Simulation summary

| Crystal | Symmetry | Method | Result |
|---|---|---|---|
| C15H12S4 | #18 | r2SCAN+rVV10 | unit cell volume (62 atoms) 679.5 Å³ |
| RhAl3 | Cmcm | LDA | unit cell volume 226.5 Å³; number of atoms in the cell 16 |
| Ta2PtAg3 | R-3m | HSEsol | unit cell volume (hexagonal axes, Z = 3) 301.2 Å³ |
| K3SmGa3B12S12I | #182 | LDA | unit cell volume 1273 Å³; number of atoms in the cell 64 |